Calculated properties

compound	space group	case	method	remark	result
BiTe2Br4	P-1, triclinic	2D sheet, layer count 1	rVV10	-	cleaving energy 0.35 J/m^2
Mg2CrSbO6	P21/m, monoclinic	-	r2SCAN+U shifted to the HSE06 gap	-	optical absorption edge at 1 μm⁻¹ (direct transitions only) 4.21 eV; computed absorption onset relative to the band gap 0.58 eV; optical absorption edge at 10 μm⁻¹ (direct transitions only) 4.77 eV; direct-transition absorption coefficient α(589 nm) 0.00 per μm; ideal solar conversion efficiency of a 0.5 micron thick PV cell without phonon-assisted absorption 0.0 %
SrSbF5(0 1 0)	Pbcm, orthorhombic	2 F termination above Sb	r²SCAN	-	surface energy σ 0.29 J/m^2
film of CdAs2 (100) on rhombohedral Al2O3 (01-12), fit 2	-	-	r2SCAN+rVV10	-	W_sep 0.703 J/m^2; closest atomic contact across the interface 2.35 angstrom; interface dipole barrier 0.438 eV
Yb4Mg3H14	P-62m, hexagonal	-	r2SCAN shifted to the HSE06 gap	-	computed absorption onset relative to the band gap 0.02 eV; optical absorption edge at 10 μm⁻¹ (direct transitions only) 2.42 eV; direct-transition absorption coefficient α(589 nm) 0.00 per μm; ideal solar conversion efficiency of a 0.5 micron thick PV cell without phonon-assisted absorption 14.6 %
Sr3Pd4In4	Immm	-	r²SCAN	-	density of states at the Fermi energy 0.42 per eV per atom
Pd5PbAs	P4/mmm, tetragonal	-	r²SCAN	-	ΔH_f -0.37 eV atom⁻¹
hexagonal La2O3	P-3m1, trigonal	nitrogen-nitrogen pair (N_O–N_O)	PBE0	the host may rearrange around N_O(+2); a level of N_O–N_O may be missing	E_bind (N_O^{0} + N_O^{+2} -> (N_O-N_O)^{+2}, energy released on pairing) 3.44 eV